DFT results

formula; space group; system; method; result
Pd3MgY2; P-3m1; -; r²SCAN; "ε2^inter(3 eV) 5.4; ε2^inter(5 eV) 7.0"
LaOSe; I4/mmm; -; r²SCAN; calculated minimum direct energy gap 1.42 eV
Zn2HgMg2Te5; Imm2; Hg_i^0 defect, 30 atoms per supercell, pure elements as reference; GGA-PBEsol; formation enthalpy 1.1 eV
magnesium zirconate; R-3; temperature: 600 K; r²SCAN; "3rd-order/2nd-order force ratio in percent for thermal displacements with classical statistics 20; percentage contribution of four-phonon processes to the scattering of heat-carrying phonons 9; 100 × κC/(κP + κC) 15"